Within r2SCAN+rVV10, orthorhombic NbB(111)/hexagonal InN(10-10) is found to have a minimum distance across the interface d_min of 1.43 Å and an interface dipole of -0.47 eV.

Cmcm TaB(111) on P-3m1 Pr2O2S(0001), fit 2 was studied in r2SCAN+rVV10, where its minimum distance across the interface d_min equals 1.94 Å and its interface dipole equals 1.63 eV.

Pm-3m YZn(110) on Fm-3m SrS(100), fit 2 was studied in r2SCAN+rVV10, where its minimum distance across the interface d_min equals 2.87 Å and its interface dipole equals 1.79 eV.

Within r2SCAN+rVV10, P41212 SiO2(100) on F-43m GaSb(110) is found to have a minimum distance across the interface d_min of 1.83 Å.

Cmcm ZrSi2(010) on I-42m Zr3GeO8(001) was studied in r2SCAN+rVV10, where its minimum distance across the interface d_min equals 2.14 Å.

Fm-3m TiN(100) on Pm-3m K3OI(110) was studied in r2SCAN+rVV10, where its minimum distance across the interface d_min equals 2.81 Å and its interface dipole equals 1.41 eV.

cubic CoSi(111)/tetragonal MgAs4(100) was studied in r2SCAN+rVV10, where its minimum distance across the interface d_min equals 2.21 Å and its interface dipole equals 0.66 eV.

Within r2SCAN+rVV10, tetragonal CuAlS2(110)/cubic C(110) is found to have a minimum distance across the interface d_min of 1.86 Å.